[Boltzmann equation in r²SCAN, with Mg's mass set to 6] Mg3Al2Si3O12 (space group Ia-3d), temperature: 300, mass of: Mg, mass: 6.0: r²SCAN BTE mode-averaged phonon linewidth normalized by frequency at 300 K with mass substitution on one element = 3.33 %